Computed values

## Zr6HfAl [P-6m2], on the lattice of Ti6HfAl
HSE06 results
min. optical phonon freq. at Γ (imag. as negative): 66.70 cm-1

## Li2BaSiTe4 [I-42m]
r²SCAN+rVV10 results
D_calc: 4.59 g/cm³
signed distance to the hull of all other phases (positive above): -16 meV per atom
cohesive energy: 3.58 eV atom⁻¹

## Sb₂TeS₂ [R3m]
r²SCAN+rVV10 results
mean net atomic charge of Sb from Bader analysis: 1.01 e
mean net atomic charge of Te from Bader analysis: -0.28 e
mean net atomic charge of S from Bader analysis: -0.87 e

## trilithium heptaphosphide [P2₁2₁2₁], Se_{P} defect, site at 0.03 0.93 0.23, multiplicity 4, Wyckoff letter a
r²SCAN with HSE06 band edges results
photoluminescence linewidth at 300 K for recombination of a valence-band hole with the defect in charge state 0: 0.49 eV